Computed values

With r²SCAN-L, we obtain for AgPd2Pt5 [Amm2] a conventional cell volume of 253.3 Å³, a number of atoms in the cell of 16 and a volume per atom of 15.83 Å³.
Calculations on Pt2Al3 [P-3m1] with rSCAN yield a conventional cell volume of 79.60 Å³ and a number of atoms in the cell of 5.
Calculations on ZrReSi [P-62m] with DFT-r2SCAN yield a conventional cell volume of 144.1 Å³, a number of formula units Z of 3 and a volume per atom of 16.01 Å³.
With DFT-PBEsol, we obtain for Ca3In2As4 [C2/m] a conventional cell volume of 443.9 Å³, a number of atoms in the cell of 18 and a volume per atom of 24.66 Å³.
With DFT-r2SCAN, we obtain for FeRh2Cu [Fm-3m] a conventional cell volume (Z = 4) of 207.5 Å³.
Calculations on Sn5Ge [F222] with DFT-PBEsol yield a conventional cell volume (Z = 4) of 610.4 Å³.
With rev-vdW-DF2, we obtain for Hf3Zr2Se7Te3 [P3m1] a conventional cell volume (15 atoms) of 399.4 Å³.
Calculations on PbSe2 [P4_2/mnm] with DFT-PBEsol yield a conventional cell volume of 182.4 Å³ and a number of formula units Z of 2.
With DFT-r2SCAN, we obtain for Cu2MgIn2S5 [Cm] a conventional cell volume (20 atoms) of 430.4 Å³ and a volume per atom of 21.52 Å³.
Calculations on hexagonal ZnTe [P6_3mc] with DFT-r2SCAN yield a conventional cell volume of 113.3 Å³ and a number of atoms in the cell of 4.
Calculations on Si7Ge [Cm] with DFT-r2SCAN yield a conventional cell volume (16 atoms) of 326.3 Å³.
Calculations on Ca2N [R-3m] with rVV10 yield a conventional cell volume (hexagonal axes, 9 atoms) of 213.6 Å³.